chalcopyrite BeSiAs2
functional: a model fitted to full electron-phonon transport (PBEsol, on bands fitted to HSE06's, with spin-orbit coupling)
optimal orientation-averaged p-type S²σ from a model fitted to full e-ph matrix elements: 35 μW/(cm K²)

tetragonal CuPN2 (I-42d)
functional: a model fitted to full electron-phonon transport (PBEsol, on bands fitted to HSE06's, with spin-orbit coupling)
optimal orientation-averaged p-type S²σ from a model fitted to full e-ph matrix elements: 19 μW/(cm K²)